| Crystal | Space group | Functional | Remark | Result |
|---|---|---|---|---|
| CsBrF | P4/mmm | r2SCAN | - | cell volume (6 atoms) 186.1 Å³ |
| ZnAlAsS | Cm | PBEsol | - | unit cell volume (Z = 2) 168.9 Å³ |
| Na2SrTiSe4 | Fddd | PBE | - | volume of the unit cell (64 atoms) 1786 Å³; volume per atom 27.91 Å³ |
| Lu2MnCo2 | Immm | r2SCAN | doubtful | unit cell volume (Z = 2) 174.0 Å³; volume per atom 17.40 Å³ |
| cubic perovskite SrHfO3 | - | LDA | - | unit cell volume (Z = 1) 67.45 Å³; volume per atom 13.49 Å³ |
| L12-ordered CrPt3 | - | OFR2 | - | conventional cell volume (4 atoms) 58.08 Å³ |
| Zr2Hf2PtSe10 | P3m1 | r2SCAN+rVV10 | - | unit cell volume 370.1 Å³; number of atoms in the cell 15; volume per atom 24.68 Å³ |
| Na2Ga2O2SeS | Pm | r2SCAN | - | volume of the unit cell (8 atoms) 152.9 Å³ |
| Mg3Hg4Cd8SnS16 | Pm | HSEsol | - | unit cell volume (32 atoms) 785.0 Å³; volume per atom 24.53 Å³ |
| Li7GaSi2 | Amm2 | r2SCAN | - | unit cell volume (Z = 2) 291.2 Å³ |
| Sb(N3)Cl4 | P21/c | r2SCAN+rVV10 | - | unit-cell volume 719.0 Å³; number of atoms in the cell 32; volume per atom 22.47 Å³ |
| GeC | P42/mnm | rSCAN | - | unit cell volume (Z = 4) 99.79 Å³; volume per atom 12.47 Å³ |
| NaGaCr2O8 | C2/m | r2SCAN | - | unit cell volume 314.2 Å³; number of atoms in the cell 24; volume per atom 13.09 Å³ |
| FeGa2N3 | Cmc21 | r2SCAN | - | unit-cell volume (24 atoms) 274.8 Å³ |
| Hf2NbSi | P4/mmm | MS-B86bl | - | conventional cell volume 73.16 Å³; number of formula units Z 1; volume per atom 18.29 Å³ |
| Co2CuPtPd2Si6 | Pm | r2SCAN | doubtful: the cells may differ in a second way, such as a distortion that only some of them made, so their differences needn't come from the stated change | volume of the unit cell (12 atoms) 172.2 Å³ |
| Ba2Nb2O7 | Cmcm | HSE06 | - | volume of the unit cell 645.5 Å³; number of formula units Z 4; volume per atom 14.67 Å³ |
| Sc3Pd2Ge4 | C2/m | r2SCAN | - | conventional cell volume 322.2 Å³; number of formula units Z 2; volume per atom 17.90 Å³ |
| Ca2Ir3Si5 | C2/c | r2SCAN | - | volume of the unit cell 661.6 Å³; number of atoms in the cell 40 |
| 3R-NbSe2 | - | r2SCAN+rVV10 | - | unit cell volume (hexagonal axes) 202.4 Å³; number of formula units Z 3; volume per atom 22.49 Å³ |
| LaY2Au2Zn | I4mm | r2SCAN+SOC | - | conventional cell volume (Z = 4) 577.9 Å³; volume per atom 24.08 Å³ |
| BaMo2WSe3 | P21/m | r2SCAN | - | cell volume (14 atoms) 318.9 Å³ |
| Ba3Si6O12N2 | P-3 | r2SCAN0 | - | volume of the unit cell (Z = 1) 313.9 Å³; volume per atom 13.65 Å³ |
| BiSbS3 | Cm | PBE+D3(BJ) | - | unit cell volume (Z = 4) 484.0 Å³ |